Calculated properties

We ran DFT (r2SCAN) on K2O (P2_1/c, #14) and found that its unit cell volume is 266.0 Å³ and its number of formula units Z is 4.
When Pb2As (P-3m1, #164) is calculated with optB86b-vdW, the cell volume is 168.2 Å³, the number of formula units Z is 2 and the volume per atom is 28.04 Å³.
When Mn4Cu3Al (Immm) is calculated with DFT (r2SCAN), the volume of the conventional unit cell is 181.1 Å³ and the number of atoms in the cell is 16.
When Ce3N4 (I-43d, #220) is calculated with DFT (r2SCAN), the unit cell volume is 407.4 Å³, the number of atoms in the cell is 28 and the volume per atom is 14.55 Å³.
We ran r²SCAN+rVV10 on MnTe (P4/nmm, #129) and found that its cell volume V is 115.1 Å³ and its number of formula units Z is 2.
When pyrite-type SiP2 is calculated with HSEsol, the cell volume (Z = 4) is 181.7 Å³.
We ran DFT (r2SCAN) on Cu2ZnPbS4 (I-4, #82) and found that its conventional cell volume (Z = 2) is 330.3 Å³.
When TiNb3Co2Si4 (C2, #5) is calculated with PET-OMat-S (machine-learned potential), the volume of the conventional unit cell is 283.9 Å³, the number of atoms in the cell is 20 and the volume per atom is 14.19 Å³.
When La2YLuO6 (Pm, #6) is calculated with MACE-MPA-0 (machine-learned potential), the conventional cell volume (10 atoms) is 150.7 Å³ and the volume per atom is 15.07 Å³.
We ran DFT (PBEsol) on MnGe3S2Te2 (R-3m, #166) and found that its cell volume V (hexagonal axes, 24 atoms) is 517.6 Å³.
We ran DFT (r2SCAN) on α-KNO3 (Pnma, #62) and found that its unit cell volume (20 atoms) is 310.4 Å³ and its volume per atom is 15.52 Å³.
When GaNb3(PO4)6 (R3, #146) is calculated with DFT (r2SCAN), the cell volume (hexagonal axes, 102 atoms) is 1424 Å³.
We ran DFT (r2SCAN) on Ti6RhC4 (Cmcm, #63) and found that its unit cell volume is 521.8 Å³ and its number of formula units Z is 4.
We ran PW91 on Ag3Ni3Sn2 (R3m, #160) and found that its volume of the conventional unit cell (hexagonal axes) is 396.5 Å³ and its number of formula units Z is 3.
When WRe2Al (Fm-3m, #225) is calculated with DFT (r2SCAN), the conventional cell volume is 236.5 Å³ and the number of formula units Z is 4.
We ran HSEsol on Cs2CuInCl6 (Fm-3m) and found that its unit cell volume is 1038 Å³, its number of formula units Z is 4 and its volume per atom is 25.94 Å³.
When Na3Ba3P2Sb (P-62m, #189) is calculated with DFT (r2SCAN), the volume of the conventional unit cell is 274.3 Å³ and the number of atoms in the cell is 9.
We ran DFT (r2SCAN) on Al5BiAs2Se3 (Pmm2) and found that its volume of the conventional unit cell (11 atoms) is 283.2 Å³.
When ZrSiTe (P4/nmm, #129) is calculated with DFT (PBEsol), the unit cell volume (6 atoms) is 125.1 Å³.
We ran DFT (PBEsol) on Bi2Ga2Al2Se9 (Pbam, #55) and found that its cell volume V (30 atoms) is 804.3 Å³.
When TiNbPt10 (C2/m, #12) is calculated with DFT (r2SCAN), the cell volume V is 369.5 Å³ and the number of formula units Z is 2.
We ran r²SCAN+rVV10 on ThCl3 (P6_3/mmc, #194) and found that its conventional cell volume is 260.0 Å³ and its number of formula units Z is 2.
When Sn3C (Imm2, #44) is calculated with DFT (r2SCAN), the unit cell volume is 418.4 Å³ and the number of atoms in the cell is 16.
We ran DFT (r2SCAN) on Ir2Pt (Immm, #71) and found that its cell volume (Z = 2) is 87.29 Å³.
When Tm2(CN2)3 (R-3c, #167) is calculated with r²SCAN+rVV10, the unit cell volume (hexagonal axes, Z = 6) is 1006 Å³.
We ran DFT (PBE) on Ru3Al (Immm, #71) and found that its volume of the conventional unit cell (Z = 2) is 110.1 Å³.
We ran DFT (r2SCAN) on MgSbTe2Br (C2/m, #12) and found that its unit cell volume (20 atoms) is 643.4 Å³.
When dwornikite (NiSO4·H2O) is calculated with vdW-DF-cx, the conventional cell volume (36 atoms) is 338.8 Å³ and the volume per atom is 9.410 Å³.
When BeHg4S5 (I-4, #82) is calculated with DFT (r2SCAN), the unit cell volume (20 atoms) is 463.1 Å³.
When Mg3SbAs (R-3) is calculated with r²SCAN+rVV10, the conventional cell volume (hexagonal axes, 30 atoms) is 744.3 Å³.
When YGaH6 (Fm-3m, #225) is calculated with SevenNet-0 (machine-learned potential), the unit cell volume (Z = 4) is 441.9 Å³.
We ran PBE+U on Cs2RbMn3F9 (P6_3/mmc, #194) and found that its unit cell volume is 522.6 Å³ and its number of atoms in the cell is 30.